Simulation summary

r2SCAN gives CsCdCl2Br in P4/mmm a volume of the conventional unit cell of 153.8 Å³ and a number of atoms in the cell of 5. rigid-ion Morse (force field) gives SrCa₂O₃ in P3̄m1 a volume of the conventional unit cell (6 atoms) of 87.86 Å³ and a volume per atom of 14.64 Å³. r2SCAN predicts that W in Pm-3n has a volume of the conventional unit cell (8 atoms) of 129.6 Å³. r2SCAN predicts that Ag2GaO3 in C2/m has a volume of the conventional unit cell of 305.3 Å³, a number of atoms in the cell of 24 and a volume per atom of 12.72 Å³. r2SCAN predicts that Ta₅WRu₄ in P4/mmm has a volume of the conventional unit cell (10 atoms) of 159.7 Å³. r2SCAN gives Y₃RuZn₈ in R3m a volume of the conventional unit cell (hexagonal axes) of 621.4 Å³ and a number of atoms in the cell of 36. PBE+D3(BJ) predicts that mercuric bromide in R3̄m has a volume of the conventional unit cell (hexagonal axes, Z = 3) of 270.0 Å³ and a volume per atom of 30.00 Å³. r2SCAN+U+rVV10 predicts that ludlockite PbFe₄As₁₀O₂₂ has a volume of the conventional unit cell of 1091 Å³, a number of atoms in the cell of 74 and a volume per atom of 14.74 Å³. HISS predicts that MgHfZrIn in P2/m has a volume of the conventional unit cell (Z = 1) of 86.31 Å³. r2SCAN predicts that Sr₂SmNbO₆ in P2₁/c has a volume of the conventional unit cell (20 atoms) of 290.6 Å³. PET-OMAD-S (machine-learned potential) predicts that TiV₂Ga₃ in Cmmm has a volume of the conventional unit cell (12 atoms) of 168.4 Å³. EAM (force field) predicts that Ti₅Co₄Cu in P4/mmm has a volume of the conventional unit cell (Z = 1) of 142.9 Å³. PET-OMAD-S (machine-learned potential) predicts that KBe₂BO₃F₂ in R32 has a volume of the conventional unit cell (hexagonal axes, Z = 3) of 322.6 Å³. MACE-MPA-0+D3(BJ) (machine-learned potential) predicts that LuTaO4 in I-4m2 has a volume of the conventional unit cell of 171.1 Å³ and a number of formula units Z of 2. r2SCAN+rVV10 gives Ba₃NPo in Pm3̄m a volume of the conventional unit cell of 166.8 Å³ and a number of formula units Z of 1. PBE gives Li₆O₂ClBr in P4/mmm a volume of the conventional unit cell of 122.0 Å³ and a number of formula units Z of 1. PET-MAD-S 1.6 (machine-learned potential) predicts that CsGaTe₂ in Ama2 has a volume of the conventional unit cell (16 atoms) of 749.1 Å³ and a volume per atom of 46.82 Å³. r2SCAN+rVV10 predicts that Cs4AgCl3 in Pm-3m has a volume of the conventional unit cell (8 atoms) of 346.7 Å³ and a volume per atom of 43.34 Å³. vdW-DF3-opt2 predicts that Pb₃Bi₂S₆ in Cmcm has a volume of the conventional unit cell of 1140 Å³ and a number of formula units Z of 4. HSE06 predicts that Ba3InO in Pm-3m has a volume of the conventional unit cell (Z = 1) of 167.2 Å³. r2SCAN predicts that Ni₂In in P6₃/mmc has a volume of the conventional unit cell (Z = 4) of 164.4 Å³. PBEsol gives BaGaAlSe4 in P4/nbm a volume of the conventional unit cell of 391.9 Å³ and a number of atoms in the cell of 14. r2SCAN gives SrMgHfTiO₆ in F4̄3m a volume of the conventional unit cell of 499.5 Å³ and a number of formula units Z of 4. r2SCAN+SOC predicts that Ta₂Sn in I4/mmm has a volume of the conventional unit cell of 113.6 Å³, a number of formula units Z of 2 and a volume per atom of 18.94 Å³. PBEsol gives HfIn₂ in I4₁/amd a volume of the conventional unit cell (Z = 8) of 509.7 Å³. r2SCAN predicts that LiUTiS₄ in Imma has a volume of the conventional unit cell of 613.5 Å³ and a number of formula units Z of 4. PBEsol predicts that ZrPt6Al in P4/mmm has a volume of the conventional unit cell of 122.1 Å³ and a number of atoms in the cell of 8. optB88-vdW gives Li₂LaAlO₄ in I4̄2m a volume of the conventional unit cell (16 atoms) of 184.2 Å³. PBEsol predicts that C4H7BrINS2 in Cc has a volume of the conventional unit cell (Z = 4) of 925.4 Å³. optB88-vdW predicts that V6CuNi in Pm-3 has a volume of the conventional unit cell (8 atoms) of 102.8 Å³. rev-vdW-DF2 gives platinum disulfide in P6₃mc a volume of the conventional unit cell of 115.1 Å³, a number of atoms in the cell of 6 and a volume per atom of 19.18 Å³. LDA gives B2 cobalt aluminide a volume of the conventional unit cell (2 atoms) of 21.81 Å³ and a volume per atom of 10.90 Å³.